We ran GFN1-xTB (tight binding) on Si3GeC4 (space group P-43m) and found that its unit cell volume (8 atoms) is 92.03 Å³. When LaRuZn4 (space group F-43m) is calculated with HISS+SOC, the unit cell volume (Z = 4) is 405.3 Å³. When barium aluminum tantalate (space group P4/mmm) is calculated with MACE-MPA-0+D3(BJ) (machine-learned potential), the unit cell volume (10 atoms) is 131.2 Å³ and the volume per atom is 13.12 Å³. When SnGeCSi9 (space group Cm) is calculated with PBEsol, the unit cell volume (24 atoms) is 464.0 Å³.